Task: estimate the SevenNet-l3i5 (machine-learned potential) result for the lithium tantalum niobium oxide Li2TaNbO6 (C2).
Answer: unit cell volume 253.5 Å³, number of formula units Z 2 and volume per atom 12.67 Å³

Q: What does optB88-vdW give for the cobalt nickel oxide CoNiO3 (R-3)?
A: The unit cell volume (hexagonal axes, 30 atoms) is 266.5 Å³.

Q: What does HSE06+D3 give for PtSbAs (P2_13)?
A: The volume of the unit cell is 231.7 Å³, the number of atoms in the cell is 12 and the volume per atom is 19.31 Å³.

Q: What does r2SCAN meta-GGA give for intermetallic MnFe6Pt (Pmm2)?
A: The cell volume is 101.1 Å³ and the number of atoms in the cell is 8.

Q: What does r2SCAN meta-GGA give for intermetallic Zr2CrAg (P4/nmm)?
A: The conventional cell volume (Z = 2) is 153.0 Å³.

Task: estimate the optB88-vdW result for YAgS2 (Pmm2).
Answer: conventional cell volume (Z = 1) 83.99 Å³

Task: estimate the GGA-PBEsol result for the lanthanum yttrium aluminum oxide LaYAl2O6 (Imm2).
Answer: unit-cell volume 209.5 Å³, number of atoms in the cell 20 and volume per atom 10.47 Å³

Task: estimate the GGA-PBEsol result for NaTlO2 (I41/amd).
Answer: unit-cell volume (Z = 4) 215.3 Å³

Task: estimate the PET-OMat-S (machine-learned potential) result for Sn6Pb2SSe5Te2 (Pm).
Answer: cell volume 479.6 Å³ and number of formula units Z 1

Task: estimate the PBE+D3(BJ) result for Bi2Sb2Se3STe2 (R3m).
Answer: unit cell volume (hexagonal axes) 1702 Å³ and number of atoms in the cell 60

Task: estimate the SevenNet-0+D3(BJ) (machine-learned potential) result for MgCd2HgTe4 (Pm).
Answer: unit cell volume 275.6 Å³ and number of formula units Z 1

Q: What does GGA-PBEsol give for Ge3Si3N8 (C2)?
A: The unit cell volume (28 atoms) is 292.2 Å³ and the volume per atom is 10.44 Å³.

Task: estimate the r2SCAN meta-GGA result for the magnesium beryllium selenide Mg3BeSe4 (P-43m).
Answer: volume of the unit cell 189.8 Å³ and number of atoms in the cell 8

Task: estimate the GGA-PBE result for Ta4B3C2 (Cmcm).
Answer: unit-cell volume 381.6 Å³ and number of formula units Z 4

Task: estimate the r2SCAN meta-GGA result for PrNiBi (F-43m).
Answer: cell volume V 292.6 Å³ and number of atoms in the cell 12

Task: estimate the PBE+D3(BJ) result for RbNaHI (P4mm).
Answer: volume of the conventional unit cell (Z = 1) 131.2 Å³ and volume per atom 32.79 Å³

Task: estimate the GGA-PBEsol result for Ba2SeH2 (P-3m1).
Answer: conventional cell volume (5 atoms) 131.0 Å³

Task: estimate the GGA-PBEsol result for intermetallic Ti2Tc (I4/mmm).
Answer: volume of the unit cell (6 atoms) 91.44 Å³

Task: estimate the HISS result for intermetallic Ta7NbAu4 (I4mm).
Answer: volume of the unit cell 422.1 Å³ and number of atoms in the cell 24

Task: estimate the MACE-MPA-0 (machine-learned potential) result for the cadmium copper arsenide CdCuAs (I4_1md).
Answer: unit cell volume (12 atoms) 234.6 Å³

Task: estimate the GGA-PBEsol result for KLaTa2O7 (P4122).
Answer: volume of the unit cell (Z = 4) 601.9 Å³

Q: What does PET-OMat-S (machine-learned potential) give for CuGaSSe (P3m1)?
A: The unit cell volume (Z = 1) is 85.16 Å³ and the volume per atom is 21.29 Å³.

Q: What does HSE06 hybrid DFT give for Ta3NbCo2 (Fmm2)?
A: The unit cell volume is 365.4 Å³ and the number of formula units Z is 4.

Task: estimate the r2SCAN meta-GGA result for Bi7InSb8O32 (C2).
Answer: unit cell volume (96 atoms) 1279 Å³